Calculations on NbFe6Al6 [Immm] with r2SCAN meta-GGA yield a formation energy per atom of -0.27 eV/atom.

Calculations on SrAg9Bi2 [R-3m, no. 166] with r2SCAN meta-GGA yield a density of electronic states at ε_F of 0.44 per eV per atom.

With r2SCAN meta-GGA, we obtain for RuRh3Ga4 [P4/mmm, no. 123] a color coordinate L* of 74, an a* value of -2, a yellowness (b*) of 0.00 and a C* (CIELAB color) of 2.

With r2SCAN+rVV10, we obtain for HgV2Te4 [C2/m] an absolute value of the spin moment μ_S at the V site (SOC included) of 1.95 μB.

With r2SCAN + SOC, we obtain for holes in huntite-type YAB (remark: The holes are so heavy that they may hop rather than move in bands, which the calculation assumes) a thermoelectric power (TEP) at 300 K with doping of 1e+18 per cubic centimetre of 802 μV/K, a thermoelectric power (TEP) at 300 K with doping of 1e+19 per cubic centimetre of 604 μV/K, a thermoelectric power (TEP) at 300 K with doping of 1e+20 per cubic centimetre of 405 μV/K and a thermoelectric power (TEP) at 300 K with doping of 1e+21 per cubic centimetre of 203 μV/K.

With r2SCAN meta-GGA, we obtain for Li10Zn4O9 [P42/nmc] a Li root mean square displacement (1D RMSD) at 298 K of 0.099 Å, a Zn root mean square displacement (1D RMSD) at 298 K of 0.079 Å and an O root mean square displacement (1D RMSD) at 298 K of 0.078 Å.

In the lab, CdAl2S4 (thiogallate, I-4) shows a density of 3.06 g/cm³. Calculations on cadmium thioaluminate [P-42m, no. 111] with r2SCAN meta-GGA yield a lattice parameter a of 5.208 Å, a lattice parameter c of 5.826 Å, a ρ_calc of 3.096 g cm⁻³ and a mean nearest-neighbour distance of 2.310 Å.

With r2SCAN meta-GGA, we obtain for HP2-silicon disulfide [P21/c, no. 14] (calculated at 300 K) a 50% thermal conductivity accumulation frequency at 100 nm grain size of 54 cm^-1 and a 90% thermal conductivity accumulation frequency at 100 nm grain size of 197 cm^-1.

Calculations on TaV2Rh [Ama2, no. 40] with r2SCAN meta-GGA yield an unscreened free-carrier plasma energy ħω_p of 3.56 eV, a lowest unscreened intraband plasma energy over electric-field directions of 3.49 eV, a lowest plasmon energy of 10.79 eV, a negative of the ratio of the real to the imaginary part of the permittivity at 633 nm of 0.23, a solar absorptance α_s (opaque) of 33 % and a VLT (10 nm film) of 11 %.

With r2SCAN meta-GGA, we obtain for MgGa2SnN4 [I-42m, no. 121] a hole eff. mass (ab plane) of 1.1 m0 and a m_h* along c of 1.2 m0.

Measurements on WO3 (monoclinic, P21/c) find a formation enthalpy of -842.7 kJ/mol (298 K). With r2SCAN meta-GGA, we obtain for tungsten trioxide [P21/c, no. 14] a formation energy per atom of -2.31 eV/atom.

Calculations on Ca3Cu9Ga2 [Immm, no. 71] with r2SCAN meta-GGA yield a formation energy per atom of -0.15 eV/atom.